[r2SCAN meta-GGA] hexagonal Mg6HgCd2 (space group P-62m): interband ε2 (3 eV) = 5.2, interband ε2 (5 eV) = 1.2
[r2SCAN+U] Cu3HfO4 (space group C2/m): density = 6.93 g/cm³, energy above competing phases = 84 meV/atom